barium orthoborate (R-3c, no. 167), (0001) slab, BO3-terminated, with 3 Ba beneath by r2SCAN -> occupied surface-state energy referenced to the valence band top 0.29 eV, direction-averaged surface stress (tensile positive) 0.0 N/m